First-principles data

HSE predicts that Pb2SnF6 in Cm, no. 8 has a calculated least direct gap of 4.63 eV. HSE gives Cs2CdV2O6Cl2 in Cm a calculated least direct gap of 4.32 eV.